| formula | space group | theory | remark | net moment [μB/formula unit] |
|---|---|---|---|---|
| Fe<sub>2</sub>ZnAl | P4/mmm | DFT (LDA) | other calculations of this phase find no net moment | 4.01 |
| Co<sub>2</sub>NiSi<sub>2</sub> | Pmma | DFT (r2SCAN) | - | 0.5 |
| Hf<sub>3</sub>VP<sub>4</sub> | P3m1 | DFT (r2SCAN) | - | 0.00 |
| NiB | Cmcm | r2SCAN+rVV10 | - | 0.00 |
| Gd(SO<sub>3</sub>)F | P2<sub>1</sub>/m | DFT (r2SCAN) | - | 7.00 |
| LaMg<sub>2</sub>N<sub>2</sub> | P-3m1 | DFT (r2SCAN) | - | 0.00 |
| TaCsTe3 | P6_3mc | DFT (r2SCAN) | - | 0.00 |
| AcCeLi2Te4 | P2/m | r2SCAN+rVV10 | - | 0.00 |